Simulation summary

Compound; Symmetry; System; Method; a-axis lattice thermal conductivity of a single 100 nm grain [W/mK]; Lattice thermal conductivity along the b axis within a single 100 nm grain [W/mK]; κ_L along c in a single 100 nm grain [W/mK]
In2Zn5S8; I-4m2; at T = 600 K; r2SCAN; 2.5; 2.5; 2.6
TaFeTe3; P21/m; at T = 600 K; r2SCAN+rVV10; 0.52; 2.9; 1.6